Simulation summary

TaPt3 (Pmmn, orthorhombic) / r2SCAN / shear modulus: 97 GPa / Young's modulus: 260 GPa
HfTa5Ni6Al6 (Cm, monoclinic) / r2SCAN / shear modulus: 117 GPa / Young's modulus: 292 GPa
ScMg3Cu4 (P4/mmm, tetragonal) / r2SCAN / shear modulus: 43.5 GPa / Young's modulus: 110 GPa / Poisson ratio: 0.27 / density: 4.92 g/cm³ / hydrostatic bulk modulus: 80.0 GPa / universal anisotropy index: 1.1
Fe3AuN (Pm-3m, cubic) / r2SCAN / shear modulus: 88.2 GPa / Young's modulus: 231 GPa / Poisson ratio: 0.31 / density: 10.7 g/cm³ / hydrostatic bulk modulus: 200 GPa / universal anisotropy index: 0.14
Ba6Sc2Al4O15 (P2/c, monoclinic) / r2SCAN / shear modulus: 63.3 GPa / Young's modulus: 159 GPa / Poisson ratio: 0.25 / density: 5.19 g/cm³ / hydrostatic bulk modulus: 105 GPa / universal anisotropy index: 0.41
Zr2BN (Cmcm) / r2SCAN / shear modulus: 130 GPa / Young's modulus: 324 GPa / Poisson ratio: 0.24 / density: 6.68 g/cm³ / hydrostatic bulk modulus: 210 GPa / universal anisotropy index: 0.39
Sc2Ir3Ga (P-3m1, trigonal) / r2SCAN / shear modulus: 98.4 GPa / Young's modulus: 254 GPa / Poisson ratio: 0.29 / density: 13.1 g/cm³ / hydrostatic bulk modulus: 200 GPa / universal anisotropy index: 0.03
Sc7InS5 (Cmcm, orthorhombic) / r2SCAN / shear modulus: 51.2 GPa / Young's modulus: 130 GPa / Poisson ratio: 0.27 / density: 3.93 g/cm³ / hydrostatic bulk modulus: 94.8 GPa / universal anisotropy index: 0.42
Ti6AlSb (Amm2, orthorhombic) / r2SCAN / shear modulus: 54.4 GPa / Young's modulus: 142 GPa / Poisson ratio: 0.30 / density: 5.24 g/cm³ / hydrostatic bulk modulus: 120 GPa / universal anisotropy index: 0.44
Nd2WC2 (P4_2/mnm, tetragonal) / r2SCAN / shear modulus: 75.2 GPa / Young's modulus: 191 GPa / Poisson ratio: 0.27 / density: 9.37 g/cm³ / hydrostatic bulk modulus: 138 GPa / universal anisotropy index: 0.12
ZrCuZnSn (Pmmm, orthorhombic) / r2SCAN / shear modulus: 64.5 GPa / Young's modulus: 162 GPa / Poisson ratio: 0.26 / density: 8.02 g/cm³ / hydrostatic bulk modulus: 112 GPa / universal anisotropy index: 0.18
MgCrAs (P4/nmm, tetragonal) / r2SCAN+rVV10 / shear modulus: 44 GPa / Young's modulus: 111 GPa
Rh5Sn3 (Cmmm, orthorhombic) / r2SCAN / shear modulus: 81.0 GPa / Young's modulus: 213 GPa / Poisson ratio: 0.32 / density: 11.3 g/cm³ / hydrostatic bulk modulus: 192 GPa / universal anisotropy index: 0.13
Y6SnTe3S2 (C2/m, monoclinic) / r2SCAN+rVV10 / shear modulus: 42.3 GPa / Young's modulus: 106 GPa / Poisson ratio: 0.26 / density: 5.76 g/cm³ / hydrostatic bulk modulus: 72.3 GPa / universal anisotropy index: 1.4
FeB-type YNi (Pnma, orthorhombic) / r2SCAN / shear modulus: 23.3 GPa / Young's modulus: 63.9 GPa / Poisson ratio: 0.37 / density: 6.10 g/cm³ / hydrostatic bulk modulus: 81.5 GPa / universal anisotropy index: 0.40
Hf4ZnGaN2 (P-6m2, hexagonal) / r2SCAN / shear modulus: 105 GPa / Young's modulus: 259 GPa / Poisson ratio: 0.23 / density: 11.8 g/cm³ / hydrostatic bulk modulus: 163 GPa / universal anisotropy index: 0.10
Be3Al2C3 (R-3m, rhombohedral) / r2SCAN / shear modulus: 152 GPa / Young's modulus: 358 GPa
Zr2Pd2InSb (I-42d, tetragonal) / r2SCAN / shear modulus: 57.6 GPa / Young's modulus: 150 GPa / Poisson ratio: 0.30 / density: 8.16 g/cm³ / hydrostatic bulk modulus: 126 GPa / universal anisotropy index: 0.10
Mg4ZnS5 (R3m, rhombohedral) / r2SCAN+rVV10 / shear modulus: 22 GPa / Young's modulus: 60 GPa
CH3KN2O (Pbca) / r2SCAN+rVV10 / shear modulus: 11.8 GPa / Young's modulus: 30.6 GPa / Poisson ratio: 0.30 / density: 1.95 g/cm³ / hydrostatic bulk modulus: 24.9 GPa / universal anisotropy index: 0.59
IrIn6Sb2 (P-62m, hexagonal) / r2SCAN+rVV10 / shear modulus: 8.2 GPa / Young's modulus: 23.6 GPa / Poisson ratio: 0.44 / density: 8.49 g/cm³ / hydrostatic bulk modulus: 65.6 GPa / universal anisotropy index: 29
BaCuPS4 (I-4) / r2SCAN+rVV10 / shear modulus: 10.9 GPa / Young's modulus: 29.8 GPa / Poisson ratio: 0.37 / density: 3.33 g/cm³ / hydrostatic bulk modulus: 34.3 GPa / universal anisotropy index: 1.7
alpha-indium monochloride (P2_13, cubic) / r2SCAN+rVV10 / shear modulus: 5.9 GPa / Young's modulus: 16.2 GPa / Poisson ratio: 0.37 / density: 4.45 g/cm³ / hydrostatic bulk modulus: 20.4 GPa / universal anisotropy index: 0.69 [expt.: density 4180 kg/m³ (298 K)]
AgCu2PSe4 (I-42m, tetragonal) / r2SCAN / shear modulus: 19.7 GPa / Young's modulus: 53.7 GPa / Poisson ratio: 0.36 / density: 5.55 g/cm³ / hydrostatic bulk modulus: 63.9 GPa / universal anisotropy index: 0.77
TaNi3 (Pmmn, orthorhombic) / r2SCAN / shear modulus: 90.4 GPa / Young's modulus: 241 GPa / Poisson ratio: 0.34 / density: 12.4 g/cm³ / hydrostatic bulk modulus: 244 GPa / universal anisotropy index: 0.46
W4CrCo6Si (R-3m) / PBEsol / shear modulus: 176 GPa / Young's modulus: 445 GPa